When Bi2 Ni4 Sb2 Zr3 in #121 is calculated with r2SCAN shifted to the HSE06 gap, the refractive index at long wavelengths is 4.23, the electronic permittivity is 17.9, the refractive index at 589 nm is 5.45, the birefringence at long wavelengths is 0.091, the birefringence at 589 nm is 0.065 and the onset of direct absorption at 1 per μm is 1.33 eV.
We ran AM05 on Pd3Te2 in R32 and found that its density of states within about 0.4 eV of the Fermi level is 0.386 states/eV per atom.